Calculated properties

With rVV10, we obtain for GaSe₃Sn (P3̄1m, #162) (+1.5% biaxial strain in the (0001) plane, other dimensions held) a lowest q = 0 optical phonon frequency ν_opt (minus sign if imaginary) of 30.44 1/cm. Calculations on Ca₂CuFe₂ (Immm, #71) with DFT-r2SCAN (remark: not the ground state) yield a heat of formation of 0.28 eV atom⁻¹.